DFT results

At the r2SCAN+rVV10 level, cubic BaPt$_4$Bi$_{12}$ [Im$\bar{3}$] shows an E$_{hull}$ of 33 meV/atom, a crystal binding energy relative to isolated atoms of 3.67 eV atom⁻¹, a N(E$_F$) of 0.52 per eV per atom, a band value of the electronic specific heat coefficient of 20.9 mJ/(mol K²), a theoretical density of 11.55 g/cm^3 and a formation energy with SOC of -0.233 eV atom⁻¹. At the DFT (r2SCAN) level, hexagonal ZrMoP [P$\bar{6}$2m] shows a volume V at T = 300 K of 16.08 A^3/atom, a crystal density (300 K) of 7.51 g/cm^3, a bulk modulus without zero-point or thermal effects of 205 GPa, a bulk modulus at 0 K of 202 GPa, a bulk modulus at 300 K of 200 GPa and an isobaric heat capacity at 300 K of 68.1 J/(mol K). At the DFT (r2SCAN) level, orthorhombic CaAu$_{10}$Sn [Pmmm] shows an E$_{hull}$ of 76 meV/atom, a crystal binding energy relative to isolated atoms of 3.47 eV atom⁻¹, a N(E$_F$) of 0.38 per eV per atom, a band value of the electronic specific heat coefficient of 10.6 mJ/(mol K²), a theoretical density of 14.26 g/cm^3 and a formation energy with SOC of -0.176 eV atom⁻¹. At the DFT (r2SCAN) level, Mg2ZrNi [P4mm] shows an E$_{hull}$ of 109 meV/atom, a crystal binding energy relative to isolated atoms of 3.56 eV atom⁻¹, a N(E$_F$) of 0.66 per eV per atom, a band value of the electronic specific heat coefficient of 6.20 mJ/(mol K²) and a theoretical density of 4.36 g/cm^3. According to DFT (r2SCAN), TaNi2Pt [I-4m2] has an E$_{hull}$ of 0.0 meV/atom, a crystal binding energy relative to isolated atoms of 6.27 eV atom⁻¹, a N(E$_F$) of 0.41 per eV per atom, a band value of the electronic specific heat coefficient of 3.84 mJ/(mol K²), a theoretical density of 15.41 g/cm^3 and a formation energy with SOC of -0.539 eV atom⁻¹. According to DFT (r2SCAN), tetragonal BaPd$_3$As [P4/nmm] has an E$_{hull}$ of 30 meV/atom, a crystal binding energy relative to isolated atoms of 4.18 eV atom⁻¹, a N(E$_F$) of 0.53 per eV per atom, a band value of the electronic specific heat coefficient of 6.30 mJ/(mol K²) and a theoretical density of 8.50 g/cm^3. According to DFT (r2SCAN), LiMgAl3H12 [P21/c] has an isochoric heat capacity C$_V$ at T = 50 K of 36 J/(mol K), an isochoric heat capacity C$_V$ at T = 100 K of 85 J/(mol K), an isochoric heat capacity C$_V$ at T = 200 K of 158 J/(mol K), an isochoric heat capacity C$_V$ at T = 298 K of 211 J/(mol K), an isochoric heat capacity C$_V$ at T = 600 K of 306 J/(mol K) and an isochoric heat capacity C$_V$ at T = 1000 K of 364 J/(mol K). According to PBEsol+DMFT, NiNbP2 [P63/mmc] has a Sommerfeld coefficient of 4.184 mJ/(mol K²). According to DFT (r2SCAN), tetragonal SrAuIn$_2$Ge [I4mm] has an E$_{hull}$ of 0.0 meV/atom, a crystal binding energy relative to isolated atoms of 3.33 eV atom⁻¹, a N(E$_F$) of 0.21 per eV per atom, a band value of the electronic specific heat coefficient of 2.50 mJ/(mol K²), a theoretical density of 7.90 g/cm^3 and a formation energy with SOC of -0.567 eV atom⁻¹. According to DFT (r2SCAN), orthorhombic NaHF$_2$ [Pnnm] has a vib. entropy (50 K) of 6.8 J/(mol K), a vib. entropy (100 K) of 25.2 J/(mol K), a vib. entropy (200 K) of 60.0 J/(mol K), a vib. entropy (298 K) of 85.2 J/(mol K), a vib. entropy (600 K) of 138.0 J/(mol K) and a vib. entropy (1000 K) of 183.2 J/(mol K). When NaHF2 (R-3m) is measured, the standard entropy is 90.9 J/(mol K) (298 K). At the DFT (r2SCAN) level, tetragonal La$_{12}$Y$_3$In [P4/mmm] shows an E$_{hull}$ of 5 meV/atom, a crystal binding energy relative to isolated atoms of 3.96 eV atom⁻¹, a N(E$_F$) of 0.83 per eV per atom, a band value of the electronic specific heat coefficient of 31.2 mJ/(mol K²) and a theoretical density of 5.82 g/cm^3. At the DFT (r2SCAN) level, ScZr2AgN [P4/mmm] shows an E$_{hull}$ of 49 meV/atom, a crystal binding energy relative to isolated atoms of 5.51 eV atom⁻¹, a N(E$_F$) of 0.46 per eV per atom, a band value of the electronic specific heat coefficient of 5.50 mJ/(mol K²) and a theoretical density of 6.61 g/cm^3. At the r2SCAN with the coupling to phonons level, orthorhombic Mo$_2$BC [Cmcm] shows a r2SCAN Sommerfeld coefficient of 6.67 mJ/(mol K²). Experimentally, Mo2BC (Cmcm) has a Sommerfeld coefficient of 8.48 mJ/(mol K²) (complex orthorhombic, nominal composition). According to DFT (r2SCAN), rhombohedral Ba$_2$Ag$_5$Au$_{12}$ [R$\bar{3}$m] has an E$_{hull}$ of 22 meV/atom, a crystal binding energy relative to isolated atoms of 3.44 eV atom⁻¹, a N(E$_F$) of 0.22 per eV per atom, a band value of the electronic specific heat coefficient of 9.9 mJ/(mol K²), a theoretical density of 13.61 g/cm^3 and a formation energy with SOC of -0.303 eV atom⁻¹. According to PET-OMAD-S (machine-learned potential), trigonal BaCa$_2$As$_2$ [P$\bar{3}$m1] has an entropy at 298.15 K of 198.85 J/(mol K). At the DFT (r2SCAN) level, tetragonal CaCuMg$_6$O$_8$ [P4/mmm] shows an E$_{hull}$ of 97 meV/atom, a crystal binding energy relative to isolated atoms of 5.07 eV atom⁻¹, a N(E$_F$) of 0.04 per eV per atom, a band value of the electronic specific heat coefficient of 1.6 mJ/(mol K²) and a theoretical density of 3.93 g/cm^3.